DFT results

Compound & Symmetry & Case & Functional & Remark & Result \\
\hline
beta-AgVO3 & Cm & C on O's site, site 2a at 0.43 0 0.85 & r2SCAN with HSE06 band edges & - & (2-/-) double acceptor level above the valence band 2.37 eV; (2-/-) double acceptor level below the conduction band 0.48 eV \\
CdGa$_{4}$P$_{4}$S & R3m, no. 160 & N$_{\mathrm{S}}$ defect & r2SCAN with HSE06 band edges & - & (-/0) acceptor level above the valence band 0.06 eV; (-/0) acceptor level below the conduction band 2.30 eV \\
Sn$_{3}$TeSe$_{8}$ & R$\bar{3}$m, no. 166 & V$_{\mathrm{Se}}$ defect, 18h site at (0.16, 0.84, 0.08) & r2SCAN+rVV10 with HSE06 band edges & further charges may be stable & (+/2+) double donor level above the valence band 0.26 eV; (+/2+) double donor level below the conduction band 0.05 eV; (0/+) donor level above the valence band 0.29 eV; (0/+) donor level below the conduction band 0.01 eV \\
NaCdAs & Pnma & As on Cd's site & HSE & - & (0/+) donor level above the valence band 0.23 eV; (0/+) donor level below the conduction band 0.00 eV \\
baddeleyite (zirconia) & - & F$_{\mathrm{O}}$–Mg$_{\mathrm{Zr}}$ complex & r²SCAN & the host may rearrange around F_O–Mg_Zr(+1) & (-/+) transition level above the valence band 0.36 eV \\
zirconium platinum gallium antimonide (Zr$_{2}$Pt$_{2}$GaSb) & I$\bar{4}$2d, no. 122 & V$_{\mathrm{Sb}}$ defect & DD-RSH-CAM & - & (3-/2-) triple acceptor level above the valence band 1.16 eV; (3-/2-) triple acceptor level below the conduction band 0.06 eV \\
CNAS (Ca$_{3}$Al$_{3}$NbSi$_{2}$O$_{14}$) & - & Pr$_{\mathrm{Ca}}$ defect & r2SCAN with HSE06 band edges & further charges may be stable; 4f levels left out & (0/+) donor level above the valence band 4.24 eV \\
titanium iridium bismuth arsenide (Ti$_{2}$Ir$_{2}$BiAs) & Pm, no. 6 & O$_{\mathrm{As}}$ defect, Wyck. 1b, frac. coords. 0.12 0.5 0.88 & r2SCAN with HSE06 band edges & further charges may be stable & (-/0) acceptor level above the valence band 0.17 eV; (-/0) acceptor level below the conduction band 1.07 eV; (2-/-) double acceptor level above the valence band 0.82 eV; (2-/-) double acceptor level below the conduction band 0.42 eV; (3-/2-) triple acceptor level above the valence band 0.85 eV; (3-/2-) triple acceptor level below the conduction band 0.40 eV \\
La3Au3Bi4 & I-43d & Te on Bi's site & r2SCAN+rVV10 with HSE06 band edges & - & (0/+) donor level above the valence band 0.77 eV; (0/+) donor level below the conduction band 0.00 eV \\
Bi$_{2}$Ge$_{3}$O$_{9}$ & P6$_{3}$/m, no. 176 & Pb$_{\mathrm{Bi}}$ defect & r2SCAN with HSE06 band edges & - & (-/0) acceptor level above the valence band 1.22 eV; (-/0) acceptor level below the conduction band 3.31 eV \\
rubidium indium sulfide (RbIn$_{5}$S$_{8}$) & C2/m, no. 12 & Mg$_{\mathrm{In}}$ defect, Wyckoff position 2d (0, 0.5, 0.5) & r2SCAN with HSE06 band edges & - & (-/+) transition level above the valence band 0.46 eV; (-/+) transition level below the conduction band 1.87 eV \\
Cd2SnGeP4 & I-4 & Sn vacancy & r2SCAN with HSE06 band edges & further charges may be stable & (0/2+) transition level above the valence band 0.40 eV; (0/2+) transition level below the conduction band 1.00 eV \\
amorphous MgAl2O4 & - & interstitial Na, mean over sites & r²SCAN & the same calculation in HSE06 failed its lab check; a learned potential made the glass & (0/+) donor level above the valence band 4.19 eV \\
ordered W$_{0.5}$Mo$_{0.5}$O$_{3}$ & Amm2, no. 38 & F$_{\mathrm{O}}$ defect, Wyckoff position 4d (0, 0.25, 0.8) & r2SCAN with HSE06 band edges & further charges may be stable & (0/+) donor level above the valence band 2.72 eV; (0/+) donor level below the conduction band 0.01 eV \\
scandium indium sulfide (ScInS$_{2}$) & R$\bar{3}$m, no. 166 & Sc$_{\mathrm{i}}$ defect & r2SCAN with HSE06 band edges & further charges may be stable & (+/3+) transition level above the valence band 0.29 eV; (+/3+) transition level below the conduction band 0.54 eV \\
Ga2GeO5 & Cmcm & Ga on Ge's site & HSE & - & (+/2+) double donor level above the valence band 0.83 eV; (+/2+) double donor level below the conduction band 3.72 eV; (-/+) transition level above the valence band 1.25 eV; (-/+) transition level below the conduction band 3.29 eV \\
shcherbinaite (vanadium pentoxide) & - & O$_{\mathrm{i}}$ defect & DD-RSH-CAM & further charges may be stable & (2-/0) transition level above the valence band 3.59 eV; (2-/0) transition level below the conduction band 0.89 eV \\
Sr$_{3}$SbBO$_{3}$ & P6$_{3}$/mmc, no. 194 & V$_{\mathrm{O}}$ defect & r2SCAN with HSE06 band edges & - & (+/2+) double donor level above the valence band 0.39 eV; (+/2+) double donor level below the conduction band 2.53 eV; (0/+) donor level above the valence band 0.97 eV; (0/+) donor level below the conduction band 1.96 eV \\
gold aluminum selenide (AuAlSe$_{2}$) & Ibam, no. 72 & H$_{\mathrm{i}}$ defect & DD-RSH-CAM & further charges may be stable & (-/+) transition level above the valence band 1.01 eV; (-/+) transition level below the conduction band 1.47 eV \\
ordered InAs$_{0.75}$P$_{0.25}$ & P$\bar{4}$3m, no. 215 & As$_{\mathrm{In}}$ defect & r2SCAN+rVV10 with HSE06 band edges & - & (+/2+) double donor level above the valence band 0.28 eV; (+/2+) double donor level below the conduction band 0.37 eV; (0/+) donor level above the valence band 0.64 eV; (0/+) donor level below the conduction band 0.02 eV \\
ordered ZnSe$_{0.25}$S$_{0.75}$ & R3m, no. 160 & Se$_{\mathrm{i}}$ defect & r2SCAN with HSE06 band edges & - & (+/2+) double donor level above the valence band 0.09 eV; (+/2+) double donor level below the conduction band 2.63 eV; (0/+) donor level above the valence band 0.40 eV; (0/+) donor level below the conduction band 2.32 eV \\
Be$_{2}$Si$_{2}$AsP$_{3}$ & C2, no. 5 & Al$_{\mathrm{Be}}$ defect & r2SCAN with HSE06 band edges & - & (0/+) donor level above the valence band 1.63 eV; (0/+) donor level below the conduction band 0.05 eV \\
bismuth ruthenium selenide (BiRuSe) & P2$_{1}$/c, no. 14 & I$_{\mathrm{Se}}$ defect & HSE & further charges may be stable & (0/+) donor level above the valence band 0.94 eV; (0/+) donor level below the conduction band 0.00 eV \\
MgZn3S4 & P-43m & Al on Zn's site & r2SCAN with HSE06 band edges & - & (0/+) donor level above the valence band 3.52 eV; (0/+) donor level below the conduction band 0.05 eV \\